At the optB88-vdW level, LaCrS3 in Pnma (remark: other calculations of this phase find no net moment) shows a magnetic moment of 3.00 μB/formula unit.
At the r2SCAN level, MnCo4Ni in P2/m (remark: another spin order may be lower) shows a magnetic moment of 11.56 μB/formula unit.
According to r2SCAN, K2Pd3HfSe6 in R-3m has a magnetic moment of 0.00 μB/formula unit.
According to r2SCAN, Co3Si2P4 in P2_1/c (remark: the magnetic order is undecided) has a magnetic moment of 1.01 μB/formula unit.
According to r²SCAN+U, Cd2FeOsO6 in P2_1/c (remark: the magnetic order is undecided) has a magnetic moment of 0.00 μB/formula unit.
According to r²SCAN+rVV10, C12H10CuN4O11 in P-1 has a magnetic moment of 1.00 μB/formula unit.
According to r2SCAN, Sc6Si in R-3 has a magnetic moment of 0.00 μB/formula unit.
At the r²SCAN+U+rVV10 level, NaFeO(SeO3) in Pbca shows a magnetic moment of 0.00 μB/formula unit.